Calculations on the divanadium hydride/zinc oxide (0001) contact with r2SCAN yield an interface energy of -2.17 J/m2.